With r²SCAN, we obtain for Cu2Zn (I41/amd) an unscreened plasma frequency of 8.80 eV, an rms electron group velocity at EF of 11.5 ×10⁵ m/s, an interconnect figure of merit ρλ of 7.47 ×10⁻¹⁶ Ω m², an ωp,min of 8.52 eV, a plasma frequency along the direction where it is highest of 8.93 eV and a product of bulk resistivity and mean free path (ρ0λ) along the optimal axis of 7.36 ×10⁻¹⁶ Ω m².